First-principles data

Ge2Nd2Zn15 [R-3m, No. 166] by isotropic Eliashberg theory in r²SCAN => Tc (iso. Eliashberg, r2SCAN, incl. any SOC correction) 0.3 K
N5Sc2TiYZr [R3m, No. 160], spin-orbit: if heavy by isotropic Eliashberg theory in r²SCAN => Tc (iso. Eliashberg, r2SCAN, incl. any SOC correction) 2.4 K
Ti3GeN2 [P63/mmc] by isotropic Eliashberg theory in r²SCAN => Tc (iso. Eliashberg, r2SCAN, incl. any SOC correction) 3.1 K